Computed values

Cs₂PoO₃ in P321
functional: r2SCAN+rVV10
E_hull: 0.0 meV per atom
cohesive energy of the solid: 3.56 eV per atom
calculated density: 5.58 g cm⁻³
formation energy E_f calculated with spin–orbit coupling (SOC): -1.390 eV per atom